Ti₃Ni₄Sb₄ in I4̄2m, No. 121
functional: DFT (r2SCAN)
conventional cell volume (Z = 2): 401.5 Å³

VW in Cmmm, No. 65
functional: HSEsol
conventional cell volume: 56.74 Å³
number of formula units Z: 2

WV₂ReS₈ in Pmm2, No. 25
functional: r2SCAN+D3(BJ)
conventional cell volume: 207.2 Å³
number of atoms in the cell: 12

CoPdAuAgSn4 in Cm
functional: PET-OMat-S (machine-learned potential)
conventional cell volume: 338.4 Å³
number of atoms in the cell: 16

Sn₃Ge₁₂Pb in P3m1, No. 156
functional: DFT (PBEsol)
conventional cell volume: 416.3 Å³
number of formula units Z: 1

LuTaC₂ in R3̄m, No. 166
functional: DFT (PBE)
conventional cell volume (hexagonal axes, Z = 3): 150.4 Å³

Al2Se3 in R-3c
functional: hybrid DFT (HSE06)
conventional cell volume (hexagonal axes, 30 atoms): 611.5 Å³
volume per atom: 20.38 Å³

TiNbMo in Imma
functional: r2SCAN+SOC
conventional cell volume (12 atoms): 212.1 Å³

SiC in P6₃/mmc, No. 194
functional: PBE+D3(BJ)
conventional cell volume: 63.47 Å³
number of atoms in the cell: 4
volume per atom: 15.87 Å³

Ni₇Si in P6̄m2, No. 187
functional: DFT (r2SCAN)
remark: doubtful
conventional cell volume: 83.92 Å³
number of atoms in the cell: 8
volume per atom: 10.49 Å³

Au₂InBi in Pm, No. 6
functional: DFT (r2SCAN)
conventional cell volume (4 atoms): 92.44 Å³

CaMg2PBi in P3m1
functional: LAK
conventional cell volume: 130.3 Å³
number of formula units Z: 1

CaZn2PBr3 in Pm
functional: optB86b-vdW
conventional cell volume (7 atoms): 189.8 Å³
volume per atom: 27.11 Å³

cubic Laves phase MgCu₂
functional: HSEsol
conventional cell volume: 341.0 Å³
number of atoms in the cell: 24

Rb₂EuCdBi₂ in P4̄m2, No. 115
functional: r2SCAN+rVV10
conventional cell volume: 234.2 Å³
number of formula units Z: 1

GaHg in P213
functional: PET-MAD-S 1.6 (machine-learned potential)
conventional cell volume: 177.4 Å³
number of formula units Z: 4

Sr2GeS4 in P21/m
functional: DFT (PBEsol)
conventional cell volume (14 atoms): 341.0 Å³

CaY₂Te₃ in P3̄m1, No. 164
functional: vdW-DF-C09
conventional cell volume: 174.0 Å³
number of atoms in the cell: 6

Sr2ZnHfO5 in Ima2
functional: DFT (r2SCAN)
conventional cell volume (Z = 4): 522.7 Å³

SrMgZnAuGa₂ in C2/m, No. 12
functional: DFT (PBEsol)
conventional cell volume (24 atoms): 496.5 Å³

InAl₂P₂As in Cm, No. 8
functional: MS-B86bl
conventional cell volume (12 atoms): 279.5 Å³

CuIn₂AsSe₂ in I4̄m2, No. 119
functional: hybrid DFT (HSE06)
conventional cell volume: 312.6 Å³
number of atoms in the cell: 12

HfSiO4 in Cmmm
functional: CHGNet 0.3.0 (machine-learned potential)
conventional cell volume (Z = 2): 123.4 Å³
volume per atom: 10.28 Å³

CsInTe₂ in C2/c, No. 15
functional: DFT (PBEsol)
conventional cell volume: 2703 Å³
number of atoms in the cell: 64